First-principles data

TiMn2In [P4/mmm, No. 123] by PBEsol+DMFT -> electronic heat capacity coefficient γ 104.68 mJ/(mol K²)
C40 VSi2 by PBEsol+DMFT -> electronic heat capacity coefficient γ 6.960 mJ/(mol K²); vs experiment: Sommerfeld coefficient 6.06 mJ/(mol K²) (low-temperature specific heat)
AgSbTe2 [R-3m] by r2SCAN+rVV10 -> energy above hull 11 meV/atom, cohesive energy 2.84 eV/atom, states at Fermi level 0.25 per eV per atom, unenhanced Sommerfeld coefficient 2.32 mJ/(mol K²), density 7.24 g/cm³, formation energy with spin-orbit coupling -0.091 eV/atom; vs experiment: AgSbTe2 (Fm-3m): density 7.12 g/cm³ (composition may be Ag19Sb29Te52), formation enthalpy -44.5 kJ/mol, or -0.115 eV/atom (298 K, EMF)
NbPd3Pt5 [Imm2, No. 44] by PBEsol+DMFT -> electronic heat capacity coefficient γ 17.649 mJ/(mol K²)
Sn5Sb4Te [Immm] by r2SCAN+rVV10 -> energy above hull 18 meV/atom, cohesive energy 3.15 eV/atom, states at Fermi level 0.38 per eV per atom, unenhanced Sommerfeld coefficient 9.1 mJ/(mol K²), density 6.94 g/cm³, formation energy with spin-orbit coupling -0.046 eV/atom
CaSn2O5 [Pbam, No. 55] by r2SCAN, harmonic -> ratio of the lowest phonon gap's upper edge to its lower (1 if there is no gap) by r2SCAN 1, zero-point energy by r2SCAN 65.3 meV per atom, vibrational entropy at 298 K by r2SCAN 160.8 J/(mol K)
CaNi2Sb [R-3m, No. 166] by r2SCAN meta-GGA -> energy above hull 137 meV/atom, cohesive energy 3.91 eV/atom, states at Fermi level 0.56 per eV per atom, unenhanced Sommerfeld coefficient 5.32 mJ/(mol K²), density 5.96 g/cm³, formation energy with spin-orbit coupling -0.420 eV/atom
Ti2Co2Ga [Immm, No. 71] by r2SCAN meta-GGA -> energy above hull 147 meV/atom, cohesive energy 4.67 eV/atom, states at Fermi level 0.58 per eV per atom, unenhanced Sommerfeld coefficient 6.90 mJ/(mol K²), density 6.97 g/cm³
EuDy2S4 [Pnma] by r2SCAN meta-GGA -> isochoric heat capacity (50 K) 53.9 J/(mol K), isochoric heat capacity (100 K) 107.8 J/(mol K), isochoric heat capacity (200 K) 150.5 J/(mol K), isochoric heat capacity (298 K) 163.1 J/(mol K), isochoric heat capacity (600 K) 171.5 J/(mol K), isochoric heat capacity (1000 K) 173.6 J/(mol K)
TiW2Mn [F-43m, No. 216] by r2SCAN meta-GGA -> energy above hull 101 meV/atom, cohesive energy 5.96 eV/atom, states at Fermi level 0.55 per eV per atom, unenhanced Sommerfeld coefficient 5.16 mJ/(mol K²), density 13.06 g/cm³, formation energy with spin-orbit coupling 0.022 eV/atom
Zr3Ni2Ga [P4/mmm, No. 123] by PBEsol+DMFT -> electronic heat capacity coefficient γ 14.448 mJ/(mol K²)
Sc5SiTe4 [R-3m], element: Te by r2SCAN+rVV10, harmonic, at constant volume -> harmonic heat capacity at 298 K by r2SCAN 235 J/(mol K)
YTaIr [Imma, No. 74] by r2SCAN meta-GGA -> energy above hull 95 meV/atom, cohesive energy 7.02 eV/atom, states at Fermi level 0.66 per eV per atom, unenhanced Sommerfeld coefficient 4.68 mJ/(mol K²), density 12.95 g/cm³, formation energy with spin-orbit coupling -0.634 eV/atom
Ho5Ir3 [P6_3/mcm, No. 193] by r2SCAN meta-GGA (remark: 4f levels left out) -> energy above hull 47 meV/atom, states at Fermi level 0.54 per eV per atom, unenhanced Sommerfeld coefficient 10.24 mJ/(mol K²), density 12.86 g/cm³, formation energy with spin-orbit coupling -0.894 eV/atom
Hf2ZrRh3 [P4/mmm, No. 123] by r2SCAN meta-GGA -> energy above hull 74 meV/atom, cohesive energy 6.65 eV/atom, states at Fermi level 0.81 per eV per atom, unenhanced Sommerfeld coefficient 11.46 mJ/(mol K²), density 12.02 g/cm³, formation energy with spin-orbit coupling -0.866 eV/atom
Hf3Ge2 [P4/mbm, No. 127] by r2SCAN meta-GGA -> volume at 300 K 18.90 Å³/atom, density at 300 K 11.96 g/cm³, static bulk modulus 142 GPa, bulk modulus at 0 K 140 GPa, bulk modulus at 300 K 138 GPa, heat capacity at constant pressure at 300 K 122.5 J/(mol K)
CaLa2Mg9 [R-3m, No. 166] by r2SCAN meta-GGA -> energy above hull 54 meV/atom, cohesive energy 2.20 eV/atom, states at Fermi level 0.74 per eV per atom, unenhanced Sommerfeld coefficient 21.0 mJ/(mol K²), density 2.70 g/cm³
VSnS3Se [Pm, No. 6], keeping the TaSnS3Se lattice by PBEsol+DMFT -> electronic heat capacity coefficient γ 26.304 mJ/(mol K²)
Cu3FeCr8Se16 [P-4m2, No. 115] by r2SCAN meta-GGA -> energy above hull 1 meV/atom, cohesive energy 3.74 eV/atom, states at Fermi level 0.23 per eV per atom, unenhanced Sommerfeld coefficient 15.4 mJ/(mol K²), density 5.67 g/cm³
Ca2SiO4 [P2_1/c, No. 14] by r2SCAN meta-GGA -> vibrational entropy (50 K) 4.9 J/(mol K), vibrational entropy (100 K) 25.9 J/(mol K), vibrational entropy (200 K) 78.4 J/(mol K), vibrational entropy (298 K) 123.9 J/(mol K), vibrational entropy (600 K) 224.0 J/(mol K), vibrational entropy (1000 K) 307.3 J/(mol K); vs experiment: standard entropy 128 J/(mol K) (β, 298 K)
Mg2ZrNbN4 [P2/m, No. 10] by r2SCAN meta-GGA -> energy above hull 69 meV/atom, cohesive energy 5.73 eV/atom, states at Fermi level 0.22 per eV per atom, unenhanced Sommerfeld coefficient 4.16 mJ/(mol K²), density 5.49 g/cm³
CsTlBr4 [P2_12_12_1, No. 19] by r2SCAN+rVV10 -> isochoric heat capacity (50 K) 100.2 J/(mol K), isochoric heat capacity (100 K) 129.0 J/(mol K), isochoric heat capacity (200 K) 143.4 J/(mol K), isochoric heat capacity (298 K) 147.0 J/(mol K), isochoric heat capacity (600 K) 148.8 J/(mol K), isochoric heat capacity (1000 K) 149.4 J/(mol K)
AgCuIn2S4 [I-4, No. 82] by r2SCAN meta-GGA -> vibrational entropy (50 K) 48.0 J/(mol K), vibrational entropy (100 K) 112.0 J/(mol K), vibrational entropy (200 K) 212.8 J/(mol K), vibrational entropy (298 K) 284.0 J/(mol K), vibrational entropy (600 K) 417.6 J/(mol K), vibrational entropy (1000 K) 517.6 J/(mol K)
Fe2ZrAl [Fm-3m, No. 225] by r2SCAN meta-GGA -> energy above hull 170 meV/atom, cohesive energy 4.80 eV/atom, states at Fermi level 0.98 per eV per atom, unenhanced Sommerfeld coefficient 9.24 mJ/(mol K²), density 6.46 g/cm³